Computed values

| Compound | Space group | Theory | Result |
|---|---|---|---|
| HfSn(PO4)2 | C2/m | r²SCAN | second-order elastic constant C44 48.4 GPa; second-order elastic constant C55 36.3 GPa; second-order elastic constant C66 41.6 GPa; second-order elastic constant C15 24.8 GPa; second-order elastic constant C25 28.6 GPa; second-order elastic constant C35 17.8 GPa |
| C₁₆H₃₆Ag₂N₈O₈ | P1̄ | r²SCAN+rVV10 | second-order elastic constant C44 5.7 GPa; second-order elastic constant C55 8.2 GPa; second-order elastic constant C66 6.0 GPa; second-order elastic constant C14 0.6 GPa; second-order elastic constant C15 -2.8 GPa; second-order elastic constant C16 1.2 GPa |
| C5H7N9 | Pc | r²SCAN+rVV10 | second-order elastic constant C11 30.7 GPa; second-order elastic constant C12 18.3 GPa; second-order elastic constant C13 21.1 GPa; second-order elastic constant C22 31.3 GPa; second-order elastic constant C23 16.4 GPa; second-order elastic constant C33 24.5 GPa |
| thallium copper carbonate | P2₁/c | r²SCAN | second-order elastic constant C44 22.3 GPa; second-order elastic constant C55 14.5 GPa; second-order elastic constant C66 18.8 GPa; second-order elastic constant C15 0.1 GPa; second-order elastic constant C25 -3.8 GPa; second-order elastic constant C35 -1.4 GPa |
| La₂Pd₅Cu₅ intermetallic | Pmmm | r²SCAN | second-order elastic constant C44 42.9 GPa; second-order elastic constant C55 49.2 GPa; second-order elastic constant C66 44.4 GPa |
| silver zinc fluoride (Ag₂Zn₃F₈) | C2/m | r²SCAN | second-order elastic constant C11 72.7 GPa; second-order elastic constant C12 48.8 GPa; second-order elastic constant C13 55.9 GPa; second-order elastic constant C22 97.7 GPa; second-order elastic constant C23 59.9 GPa; second-order elastic constant C33 103 GPa |
| Sr5Ta4O15 | P-3c1 | r²SCAN | second-order elastic constant C11 270 GPa; second-order elastic constant C12 108 GPa; second-order elastic constant C13 80.4 GPa; second-order elastic constant C33 190 GPa; second-order elastic constant C44 68.8 GPa; second-order elastic constant C14 15.1 GPa |
| C₂₂H₃₂NiO₄P₂S₄ | P1̄ | r²SCAN+rVV10 | second-order elastic constant C45 -0.6 GPa; second-order elastic constant C46 1.7 GPa; second-order elastic constant C56 -3.6 GPa |
| strontium silver scandium fluoride (SrAg₂ScF₈) | P1̄ | r²SCAN | second-order elastic constant C11 37.9 GPa; second-order elastic constant C12 33.3 GPa; second-order elastic constant C13 47.1 GPa; second-order elastic constant C22 109 GPa; second-order elastic constant C23 51.5 GPa; second-order elastic constant C33 149 GPa |
| copper hydroxyfluoride | P2₁/c | r²SCAN+rVV10 | second-order elastic constant C11 124 GPa; second-order elastic constant C12 56.7 GPa; second-order elastic constant C13 75.5 GPa; second-order elastic constant C22 111 GPa; second-order elastic constant C23 63.3 GPa; second-order elastic constant C33 126 GPa |
| Au4GaSb | P-1 | r²SCAN | second-order elastic constant C45 -3.4 GPa; second-order elastic constant C46 -8.5 GPa; second-order elastic constant C56 8.0 GPa |
| manganese iron cobalt antimonide (MnFeCoSb) | F4̄3m | r²SCAN | second-order elastic constant C11 272 GPa; second-order elastic constant C12 141 GPa; second-order elastic constant C44 125 GPa |
| Zr₃ZnGa₃ intermetallic | C2/m | r²SCAN | second-order elastic constant C46 -1.6 GPa |
| copper rhodium selenide (Cu₂RhSe₄) | P2/m | r²SCAN | second-order elastic constant C44 18.9 GPa; second-order elastic constant C55 27.6 GPa; second-order elastic constant C66 35.9 GPa; second-order elastic constant C15 29.3 GPa; second-order elastic constant C25 9.0 GPa; second-order elastic constant C35 23.8 GPa |
| Sr2IrPt3Si4 | P-4m2 | r²SCAN | second-order elastic constant C11 210 GPa; second-order elastic constant C12 85.0 GPa; second-order elastic constant C13 100 GPa; second-order elastic constant C33 188 GPa; second-order elastic constant C44 81.0 GPa; second-order elastic constant C66 50.5 GPa |
| Zr9Mo4O3 | P63/mmc | r²SCAN | second-order elastic constant C11 255 GPa; second-order elastic constant C12 111 GPa; second-order elastic constant C13 115 GPa; second-order elastic constant C33 298 GPa; second-order elastic constant C44 67.0 GPa |
| iron aluminum silicide (Fe₃Al₂Si₄) | Cmcm | r²SCAN | second-order elastic constant C11 403 GPa; second-order elastic constant C12 126 GPa; second-order elastic constant C13 98.6 GPa; second-order elastic constant C22 363 GPa; second-order elastic constant C23 68.5 GPa; second-order elastic constant C33 376 GPa |
| Y4Bi3P | Cmmm | r²SCAN+rVV10 | second-order elastic constant C44 29.7 GPa; second-order elastic constant C55 68.8 GPa; second-order elastic constant C66 29.2 GPa |
| sodium iron phosphate | Pnma | r²SCAN+U | second-order elastic constant C11 176 GPa; second-order elastic constant C12 57.0 GPa; second-order elastic constant C13 70.7 GPa; second-order elastic constant C22 159 GPa; second-order elastic constant C23 52.2 GPa; second-order elastic constant C33 163 GPa |
| zirconium nickel rhodium silicide (Zr₂Ni₃RhSi₄) | P4̄m2 | r²SCAN | second-order elastic constant C11 292 GPa; second-order elastic constant C12 109 GPa; second-order elastic constant C13 160 GPa; second-order elastic constant C33 279 GPa; second-order elastic constant C44 99.7 GPa; second-order elastic constant C66 92.5 GPa |
| SmSeO₃Cl | Pnma | r²SCAN | second-order elastic constant C11 32.6 GPa; second-order elastic constant C12 10.7 GPa; second-order elastic constant C13 36.2 GPa; second-order elastic constant C22 162 GPa; second-order elastic constant C23 25.2 GPa; second-order elastic constant C33 106 GPa |
| Pd₅GeAs | P4/mmm | r²SCAN | second-order elastic constant C11 212 GPa; second-order elastic constant C12 150 GPa; second-order elastic constant C13 143 GPa; second-order elastic constant C33 199 GPa; second-order elastic constant C44 53.0 GPa; second-order elastic constant C66 54.7 GPa |
| strontium titanium oxide (Sr₁₂Ti₈O₂₇) | P1̄ | r²SCAN+U | second-order elastic constant C45 -0.2 GPa; second-order elastic constant C46 -0.4 GPa; second-order elastic constant C56 -0.1 GPa |
| RhGeF6 | P-1 | r²SCAN | second-order elastic constant C24 -13.8 GPa; second-order elastic constant C25 13.8 GPa; second-order elastic constant C26 -2.3 GPa; second-order elastic constant C34 13.8 GPa; second-order elastic constant C35 -7.4 GPa; second-order elastic constant C36 -3.3 GPa |
| yttrium copper sulfide (Y₂CuS₄) | P2₁/c | r²SCAN | second-order elastic constant C44 19.2 GPa; second-order elastic constant C55 20.0 GPa; second-order elastic constant C66 36.3 GPa; second-order elastic constant C15 0.0 GPa; second-order elastic constant C25 15.4 GPa; second-order elastic constant C35 14.2 GPa |
| TaW₆Mo intermetallic | P4/mmm | r²SCAN | second-order elastic constant C11 484 GPa; second-order elastic constant C12 224 GPa; second-order elastic constant C13 191 GPa; second-order elastic constant C33 516 GPa; second-order elastic constant C44 131 GPa; second-order elastic constant C66 165 GPa |
| Sc₆P₂S | P2₁/c | r²SCAN | second-order elastic constant C44 65.8 GPa; second-order elastic constant C55 43.5 GPa; second-order elastic constant C66 58.0 GPa; second-order elastic constant C15 -5.2 GPa; second-order elastic constant C25 8.9 GPa; second-order elastic constant C35 -34.1 GPa |
| C₁₆H₁₂N₂O₄PbS | P1̄ | r²SCAN+rVV10 | second-order elastic constant C24 1.2 GPa; second-order elastic constant C25 -1.2 GPa; second-order elastic constant C26 -5.3 GPa; second-order elastic constant C34 -1.9 GPa; second-order elastic constant C35 -0.1 GPa; second-order elastic constant C36 -2.7 GPa |
| HfPdAu₂ intermetallic | Pmmn | r²SCAN | second-order elastic constant C11 280 GPa; second-order elastic constant C12 140 GPa; second-order elastic constant C13 116 GPa; second-order elastic constant C22 207 GPa; second-order elastic constant C23 151 GPa; second-order elastic constant C33 283 GPa |
| Ba₆Se₅S | C2/m | r²SCAN+rVV10 | second-order elastic constant C44 33.1 GPa; second-order elastic constant C55 33.1 GPa; second-order elastic constant C66 24.7 GPa; second-order elastic constant C15 -11.8 GPa; second-order elastic constant C25 11.8 GPa; second-order elastic constant C35 0.0 GPa |
| Zr4InSbN2 | P-6m2 | r²SCAN | second-order elastic constant C11 193 GPa; second-order elastic constant C12 103 GPa; second-order elastic constant C13 114 GPa; second-order elastic constant C33 242 GPa; second-order elastic constant C44 94.2 GPa |
| calcium manganese tin oxide (CaMnSnO₄) | Imma | r²SCAN+U | second-order elastic constant C11 227 GPa; second-order elastic constant C12 68.9 GPa; second-order elastic constant C13 108 GPa; second-order elastic constant C22 174 GPa; second-order elastic constant C23 123 GPa; second-order elastic constant C33 165 GPa |